1. Mn2IrCo2AuAl2 [Imma]: SevenNet-l3i5 (machine-learned potential) (remark: doubtful: it relaxed to a cell whose proportions differ from the given one's by over 8%) volume of the conventional unit cell (32 atoms) 435.7 Å³
2. InGaTe2 [Pmn2_1]: DFT-PBEsol volume of the conventional unit cell (8 atoms) 216.8 Å³
3. Ti2Ru2PtTe [I-4m2]: DFT-r2SCAN cell volume (24 atoms) 447.4 Å³, volume per atom 18.64 Å³
4. BaZr4(PO4)6 [R-3]: DFT-r2SCAN unit cell volume (hexagonal axes, Z = 3) 1571 Å³
5. cubic perovskite BaRuO3 [Pm-3m]: PET-OMat-S (machine-learned potential) volume of the conventional unit cell (5 atoms) 66.43 Å³
6. LaAl3 [Pmmn]: DFT-r2SCAN cell volume (Z = 2) 177.6 Å³, volume per atom 22.20 Å³
7. MnSn4Te2Se3 [Cm]: DFT-r2SCAN conventional cell volume 565.2 Å³, number of atoms in the cell 20
8. cristobalite-type GeO2 [P4_12_12]: optB86b-vdW unit cell volume 169.9 Å³, number of atoms in the cell 12, volume per atom 14.16 Å³
9. Fe4SeTe3 [P4mm]: vdW-DF-cx cell volume 161.2 Å³, number of formula units Z 1, volume per atom 20.15 Å³
10. La2AgAs2O [C2/m]: DFT-PBEsol conventional cell volume 518.5 Å³, number of formula units Z 4, volume per atom 21.60 Å³
11. RbAs [P212121]: r2SCAN+rVV10 unit cell volume (Z = 8) 540.6 Å³
12. NaLi2MoO4 [I-42m]: DFT-r2SCAN cell volume V (Z = 2) 183.9 Å³
13. W2GaC [R3m]: optB86b-vdW cell volume (hexagonal axes, Z = 3) 157.7 Å³, volume per atom 13.14 Å³
14. Pt8Ag [P-31m]: DFT-r2SCAN unit cell volume (Z = 1) 139.0 Å³
15. Pd [Cmcm]: DFT-PBEsol unit cell volume (4 atoms) 58.40 Å³
16. HfSSe [P3m1]: PET-OMat-S+D3(BJ) (machine-learned potential) volume of the unit cell 205.7 Å³, number of atoms in the cell 9
17. LiLuPdGe [F-43m]: SevenNet-0 (machine-learned potential) unit cell volume (Z = 4) 267.3 Å³
18. FeAu8 [I4/mmm]: DFT-r2SCAN volume of the unit cell (Z = 2) 308.5 Å³
19. MgZnSe2 [Pmc2_1]: PBE+D3(BJ) volume of the conventional unit cell 193.4 Å³, number of formula units Z 2
20. MnFe7 [Fm-3m]: DFT-HSE06 volume of the unit cell (Z = 4) 422.8 Å³
21. TaMoCoRh [Pmmm]: HSE12 volume of the conventional unit cell 56.02 Å³, number of formula units Z 1
22. HfZr4N6 [Cmcm]: DFT-r2SCAN unit cell volume (44 atoms) 536.8 Å³
23. InGa2Al2As5 [Cm]: PET-MAD-S 1.6+D3(BJ) (machine-learned potential) cell volume 470.4 Å³, number of atoms in the cell 20
24. VRuGe [Ima2]: DFT-PBE unit cell volume (Z = 12) 518.8 Å³
25. NaGaSn [P6_3/mmc]: DFT-r2SCAN cell volume 165.8 Å³, number of atoms in the cell 6
26. Pb5Se4Te [R3m]: BEEF-vdW cell volume (hexagonal axes) 1257 Å³, number of formula units Z 3, volume per atom 41.89 Å³
27. NiPdSn2 [Pmc2_1]: DFT-r2SCAN volume of the conventional unit cell 145.1 Å³, number of atoms in the cell 8, volume per atom 18.14 Å³
28. C10H21Br2N3 [P2_1]: r2SCAN+rVV10 unit-cell volume (72 atoms) 695.5 Å³, volume per atom 9.660 Å³
29. Sr2CaF6 [Immm]: DFT-r2SCAN volume of the conventional unit cell 274.3 Å³, number of atoms in the cell 18
30. Hg2WTe2O8 [P-1]: DFT-r2SCAN cell volume (52 atoms) 980.7 Å³
31. Gd8Nb7VO32 [C2]: DFT-r2SCAN unit cell volume 1217 Å³, number of formula units Z 2
32. full-Heusler MnRh2Sb [Fm-3m]: DFT-PBEsol unit cell volume (Z = 4) 240.9 Å³, volume per atom 15.06 Å³